Ga$_2$Al$_2$PAs$_3$ (space group Pmm2) / WC / unit-cell volume: 178.7 Å³ / number of formula units Z: 1
Cu3Au-type Ni$_3$Sn / r2SCAN / unit-cell volume: 50.16 Å³ / number of atoms in the cell: 4 / volume per atom: 12.54 Å³
Ag3NpI8 (space group R-3m) / r2SCAN+rVV10 / unit-cell volume (hexagonal axes): 1276 Å³ / number of atoms in the cell: 36
γ-trigermanium tetranitride (space group Fd-3m) / PBE / unit-cell volume (56 atoms): 574.6 Å³ / volume per atom: 10.26 Å³
La2OTe2 (space group Ibam) / MACE-MPA-0 (machine-learned potential) / unit-cell volume (Z = 4): 565.3 Å³ / volume per atom: 28.27 Å³
Cs$_2$Se$_2$ (space group Pbam) / r2SCAN+rVV10 / unit-cell volume: 296.2 Å³ / number of atoms in the cell: 8
LiNi2CuB2 (space group P21) / r2SCAN / unit-cell volume (12 atoms): 117.8 Å³
layered LiMoO2 (space group R-3m) / vdW-DF3-opt1 / unit-cell volume (hexagonal axes, 12 atoms): 106.3 Å³ / volume per atom: 8.855 Å³